r2SCAN run on sulvanite-type Cu3TaSe4 [P-43m], temperature: 600, doping: 20 finished: p-type S²σ along the best axis normalized to the polycrystalline value = 1.00